r2SCAN meta-GGA gives SrCu2Sn2 (space group I4/mmm, tetragonal) an electrons per atom (filled shells, Cu 3d) of 9.8, a band centre from the Fermi level (filled shells, Cu 3d) of -3.16 eV, an electrons per atom (filled shells, Sn 5s) of 1.6, a band centre from the Fermi level (filled shells, Sn 5s) of -7.53 eV, an electrons per atom (filled shells, Sn 5p) of 3.4 and a band centre from the Fermi level (filled shells, Sn 5p) of -2.61 eV.

r2SCAN meta-GGA predicts that V8Mn2Co (space group C2/m, monoclinic) has an electrons per atom (filled shells, V 3d) of 4.0, a band centre from the Fermi level (filled shells, V 3d) of -1.80 eV, an electrons per atom (filled shells, Mn 3d) of 6.0, a band centre from the Fermi level (filled shells, Mn 3d) of -1.97 eV, an electrons per atom (filled shells, Co 3d) of 7.8 and a band centre from the Fermi level (filled shells, Co 3d) of -2.67 eV.

r2SCAN+rVV10 gives C14H10Cl2O2 (space group P-1, triclinic) an electrons per atom (filled shells, C 2p) of 2.7, a band centre from the valence band top (filled shells, C 2p) of -4.55 eV, an electrons per atom (filled shells, H 1s) of 0.6, a band centre from the valence band top (filled shells, H 1s) of -5.50 eV, an electrons per atom (filled shells, O 2p) of 4.7 and a band centre from the valence band top (filled shells, O 2p) of -3.96 eV.

r2SCAN+rVV10 gives NpSbBr6 (space group C2, monoclinic) an electrons per atom (filled shells, Br 4p) of 5.3 and a band centre from the valence band top (filled shells, Br 4p) of -3.10 eV.

r2SCAN meta-GGA gives yttrium metaphosphate (space group C222_1, orthorhombic) an electrons per atom (filled shells, Y 4d) of 1.1, a band centre from the valence band top (filled shells, Y 4d) of -3.74 eV, an electrons per atom (filled shells, P 3p) of 1.1, a band centre from the valence band top (filled shells, P 3p) of -5.93 eV, an electrons per atom (filled shells, O 2p) of 5.0 and a band centre from the valence band top (filled shells, O 2p) of -3.05 eV.

r2SCAN+U+rVV10 predicts that MnH2Cl6 (space group C2/c, monoclinic) has an electrons per atom (filled shells, Mn 3d) of 5.1, a band centre from the valence band top (filled shells, Mn 3d) of -4.08 eV, an electrons per atom (filled shells, H 1s) of 0.4, a band centre from the valence band top (filled shells, H 1s) of -4.91 eV, an electrons per atom (filled shells, Cl 3p) of 5.3 and a band centre from the valence band top (filled shells, Cl 3p) of -1.97 eV.

r2SCAN+rVV10 gives C14H15NO7 (space group P2_1, monoclinic) an electrons per atom (filled shells, C 2p) of 2.5, a band centre from the valence band top (filled shells, C 2p) of -5.87 eV, an electrons per atom (filled shells, H 1s) of 0.6, a band centre from the valence band top (filled shells, H 1s) of -6.05 eV, an electrons per atom (filled shells, O 2p) of 4.5 and a band centre from the valence band top (filled shells, O 2p) of -4.65 eV.

r2SCAN+U gives calcium ferrite (space group Pmmn, orthorhombic) an electrons per atom (filled shells, Fe 3d) of 5.7, a band centre from the valence band top (filled shells, Fe 3d) of -6.03 eV, an electrons per atom (filled shells, O 2p) of 5.2 and a band centre from the valence band top (filled shells, O 2p) of -2.95 eV.

r2SCAN meta-GGA predicts that CaPtAl4 (space group Cmcm, orthorhombic) has an electrons per atom (filled shells, Pt 5d) of 9.1, a band centre from the Fermi level (filled shells, Pt 5d) of -4.54 eV, an electrons per atom (filled shells, Al 3p) of 2.3 and a band centre from the Fermi level (filled shells, Al 3p) of -3.26 eV.

r2SCAN meta-GGA gives YPd4Pt (space group C2/m, monoclinic) an electrons per atom (filled shells, Y 4d) of 1.9, a band centre from the Fermi level (filled shells, Y 4d) of -3.13 eV, an electrons per atom (filled shells, Pd 4d) of 9.3, a band centre from the Fermi level (filled shells, Pd 4d) of -2.57 eV, an electrons per atom (filled shells, Pt 5d) of 9.0 and a band centre from the Fermi level (filled shells, Pt 5d) of -2.85 eV.

r2SCAN+rVV10 predicts that C16H38I2N4O2 (space group P-1, triclinic) has an electrons per atom (filled shells, N 2p) of 3.6, a band centre from the valence band top (filled shells, N 2p) of -5.81 eV, an electrons per atom (filled shells, I 5p) of 5.7 and a band centre from the valence band top (filled shells, I 5p) of -0.42 eV.

r2SCAN+U gives Ag2CuFeF7 (space group C2/c, monoclinic) an electrons per atom (filled shells, F 2p) of 5.7 and a band centre from the valence band top (filled shells, F 2p) of -4.35 eV.

r2SCAN meta-GGA gives Sr2Rh5As4 (space group Fmmm, orthorhombic) an electrons per atom (filled shells, Rh 4d) of 8.3, a band centre from the Fermi level (filled shells, Rh 4d) of -2.88 eV, an electrons per atom (filled shells, As 4s) of 1.6, a band centre from the Fermi level (filled shells, As 4s) of -12.17 eV, an electrons per atom (filled shells, As 4p) of 3.6 and a band centre from the Fermi level (filled shells, As 4p) of -4.49 eV.

r2SCAN meta-GGA predicts that LaBiSnO6 (space group P-31c, trigonal) has an electrons per atom (filled shells, Bi 6p) of 1.1, a band centre from the valence band top (filled shells, Bi 6p) of -3.47 eV, an electrons per atom (filled shells, Sn 5s) of 0.6, a band centre from the valence band top (filled shells, Sn 5s) of -5.45 eV, an electrons per atom (filled shells, Sn 5p) of 0.9 and a band centre from the valence band top (filled shells, Sn 5p) of -3.08 eV.

r2SCAN+U gives Cu2ZnIrO6 (space group P1) an electrons per atom (filled shells, Cu 3d) of 9.2, a band centre from the valence band top (filled shells, Cu 3d) of -3.63 eV, an electrons per atom (filled shells, Zn 3d) of 9.9, a band centre from the valence band top (filled shells, Zn 3d) of -5.13 eV, an electrons per atom (filled shells, Ir 5d) of 6.1 and a band centre from the valence band top (filled shells, Ir 5d) of -4.89 eV.

r2SCAN meta-GGA predicts that Mg2PtGa2 (space group C2/m) has an electrons per atom (filled shells, Pt 5d) of 9.2, a band centre from the Fermi level (filled shells, Pt 5d) of -3.82 eV, an electrons per atom (filled shells, Ga 4s) of 1.4, a band centre from the Fermi level (filled shells, Ga 4s) of -6.49 eV, an electrons per atom (filled shells, Ga 4p) of 2.7 and a band centre from the Fermi level (filled shells, Ga 4p) of -3.12 eV.

r2SCAN meta-GGA gives Sc6AuIn3 (space group P2_1/m, monoclinic) an electrons per atom (filled shells, In 5p) of 2.6 and a band centre from the Fermi level (filled shells, In 5p) of -2.28 eV.

r2SCAN+rVV10 predicts that C16H16BClFeO3 (space group P-1, triclinic) has an electrons per atom (filled shells, Fe 3d) of 6.8, a band centre from the valence band top (filled shells, Fe 3d) of -1.31 eV, an electrons per atom (filled shells, H 1s) of 0.7, a band centre from the valence band top (filled shells, H 1s) of -5.23 eV, an electrons per atom (filled shells, B 2p) of 1.5 and a band centre from the valence band top (filled shells, B 2p) of -3.84 eV.

r2SCAN meta-GGA gives ordered Ge0.75Si0.25O2 (space group P3_221, trigonal) an electrons per atom (filled shells, Ge 4s) of 0.5, a band centre from the valence band top (filled shells, Ge 4s) of -7.44 eV, an electrons per atom (filled shells, Ge 4p) of 1.0, a band centre from the valence band top (filled shells, Ge 4p) of -3.96 eV, an electrons per atom (filled shells, Si 3p) of 0.9 and a band centre from the valence band top (filled shells, Si 3p) of -3.90 eV.

r2SCAN meta-GGA predicts that ScZrAu4 (space group P4/mmm, tetragonal) has an electrons per atom (filled shells, Sc 3d) of 1.9, a band centre from the Fermi level (filled shells, Sc 3d) of -2.74 eV, an electrons per atom (filled shells, Zr 4d) of 3.1, a band centre from the Fermi level (filled shells, Zr 4d) of -3.06 eV, an electrons per atom (filled shells, Au 5d) of 9.6 and a band centre from the Fermi level (filled shells, Au 5d) of -5.20 eV.

r2SCAN meta-GGA gives MnFe2 (space group Immm, orthorhombic) an electrons per atom (filled shells, Mn 3d) of 5.7, a band centre from the Fermi level (filled shells, Mn 3d) of -2.71 eV, an electrons per atom (filled shells, Fe 3d) of 6.7 and a band centre from the Fermi level (filled shells, Fe 3d) of -2.82 eV.

r2SCAN+rVV10 predicts that Cs3PaPu2Se6 (space group C2/m) has an electrons per atom (filled shells, Pu 5f) of 5.5, a band centre from the Fermi level (filled shells, Pu 5f) of -0.91 eV, an electrons per atom (filled shells, Se 4p) of 4.7 and a band centre from the Fermi level (filled shells, Se 4p) of -3.53 eV.

r2SCAN+rVV10 gives CsBaAsSe4 (space group P21/m) an electrons per atom (filled shells, As 4p) of 2.9, an electrons per atom (filled shells, Se 4p) of 4.8 and a band centre from the valence band top (filled shells, Se 4p) of -1.66 eV.

r2SCAN meta-GGA gives Ag8Zn2Sn (space group C2/m, monoclinic) an electrons per atom (filled shells, Sn 5p) of 3.4 and a band centre from the Fermi level (filled shells, Sn 5p) of -3.00 eV.